Simulation summary

tetragonal Ni2RuTa (space group I4/mmm, tetragonal) was studied in r2SCAN, where its g(EF) equals 0.41 per eV per atom.